{"compound": "CsAuBr2", "space_group": "R-3m, no. 166", "method": "r2SCAN+rVV10", "Bader volume averaged over Cs sites [Å^3]": 39.5, "Bader volume averaged over Au sites [Å^3]": 37.1, "Bader volume averaged over Br sites [Å^3]": 40.5}
{"compound": "ZrNb2AlB8", "space_group": "P6/mmm", "method": "DFT (r2SCAN)", "Bader volume averaged over Zr sites [Å^3]": 11.7, "Bader volume averaged over Nb sites [Å^3]": 11.8, "Bader volume averaged over Al sites [Å^3]": 4.4, "Bader volume averaged over B sites [Å^3]": 9.1}
{"compound": "Pd2Au3Zn4", "space_group": "C2/m", "method": "DFT (r2SCAN)", "Bader volume averaged over Pd sites [Å^3]": 16.6, "Bader volume averaged over Au sites [Å^3]": 19.1, "Bader volume averaged over Zn sites [Å^3]": 11.4}
{"compound": "Y2Zn2Al", "space_group": "Immm, no. 71", "method": "DFT (r2SCAN)", "Bader volume averaged over Y sites [Å^3]": 17.9, "Bader volume averaged over Zn sites [Å^3]": 25.1, "Bader volume averaged over Al sites [Å^3]": 21.1}